First-principles data

| formula | symmetry | theory | remark | energy of mixing from Zn and Mg in the P63/mmc structure [meV/atom] |
|---|---|---|---|---|
| ordered Mg$_{0.5}$Zn$_{0.5}$ | Pmma, orthorhombic | MACE-MPA-0 (machine-learned potential) | doubtful: the cell and its end members may not have kept one structure | -79.87 |